Computed values

Within rev-vdW-DF2, ordered CGe0.5Si0.5 (R3m, #160) is found to have a unit cell volume (hexagonal axes) of 291.5 Å³ and a number of atoms in the cell of 24.